Simulation summary

Crystal & Space group & Case & Method & Remark & Result \\
\hline
MnFe3S4 & P-43m & - & DFT-r2SCAN & - & linear pressure coefficient of E_g -23.9 meV/GPa; calculated change in band gap per unit volumetric strain 0.87 eV; calculated volume deformation potential of the minimum direct band gap 0.87 eV; volume dependence of the magnetic moment, ∂ln m/∂ln V 0.41; inverse volume compressibility 36.5 GPa \\
C₁₄H₈CuN₄S₂ & No. 15 & - & r2SCAN+rVV10 shifted to the HSE06 gap & - & direct optical absorption onset E_onset at 1 μm⁻¹ 3.01 eV; calculated absorption onset energy minus bandgap 0.05 eV; direct optical absorption onset E_onset at 10 μm⁻¹ 4.95 eV; direct-transition absorption coefficient α(589 nm) 0.00 per μm; maximum theoretical PV efficiency for a 0.5-micrometer-thick absorber (direct absorption only) 2.7 % \\
barium iron protactinium sulfide Ba₂FePaS₅ & No. 36 & - & r2SCAN+rVV10 & - & Fe–S nearest-neighbor distance 2.29 Å; Pa–S nearest-neighbor distance 2.64 Å; Ba–S nearest-neighbor distance 3.05 Å \\
InGa₃P₃Sb & No. 6 & - & CAM-B3LYP+SOC & - & calculated widest DOS gap near the Fermi level E_F 3.026 eV; calculated energy of the lowest unoccupied state relative to the highest occupied state 3.026 eV \\
intermetallic Sr₆ZnBi₂ & No. 189 & - & r2SCAN+rVV10 & - & (ρλ)_max (worst transport axis) 86.3 ×10⁻¹⁶ Ω m²; current spin polarization 24 % \\
Nb₄H₃Se₂S₆(0001) surface & No. 194 & - & DFT (LDA) & - & γ_surf 0.1 J m⁻² \\
sodium lanthanum gold antimonide NaLaAuSb & No. 216 & on the lattice of NaLaAuBi & WC & - & calculated E_g^dir 0.470 eV \\
CaAg on ZnO(000-1) & - & - & DFT-r2SCAN & - & interfacial energy -1.93 J m⁻² \\
intermetallic Y₂Ir₃Al₉ & No. 63 & - & DFT-r2SCAN & - & Drude plasma energy ħΩ_p 3.40 eV; v_F,rms 4.93 ×10⁵ m/s; figure of merit ρ_0λ 22.2 ×10⁻¹⁶ Ω m²; lowest plasma frequency ω_p 2.42 eV; Drude plasma energy (maximum over directions) 3.92 eV; resistivity–mean free path product along the best axis 17.1 ×10⁻¹⁶ Ω m² \\
calcium silver nitride Ca₂AgN & No. 63 & - & DFT-PBEsol & - & calculated band-gap energy 0.0 eV \\
AgAuSiSe₃ & No. 9 & temperature: 600, bands: hse06, carriers: electrons, doping: 19 & phonons at Γ and the response to a field (r2SCAN) & - & zero-frequency dielectric constant ε(0) given to AMSET 9.5; effective polar-mode energy E_po 17 meV \\
weberite-type Sm₃TaO₇ & No. 20 & - & DFT-HSE06 & 4f levels left out & calculated band-gap energy 5.1 eV \\
barium zinc neptunium oxide Ba₂ZnNpO₆ & No. 225 & - & r2SCAN+U & - & formation enthalpy -2.9 eV/atom \\
calcium rhodium germanide Ca₂RhGe & No. 38 & - & DFT-r2SCAN & - & interband ε_2 at 0.5 eV 23; interband ε_2 at 0.75 eV 11; interband ε_2 at 1 eV 13; interband ε_2 at 1.25 eV 18; interband ε_2 at 1.5 eV 25; interband ε_2 at 2 eV 16 \\
intermetallic Pd₁₄PtCu & No. 38 & - & DFT-r2SCAN & - & saturation magnetization 0.28 T; Fermi-level spin polarization -59 % \\
tin sulfide SnS & No. 2 & - & r2SCAN+rVV10 & - & Sn–S nearest-neighbor distance 2.58 Å \\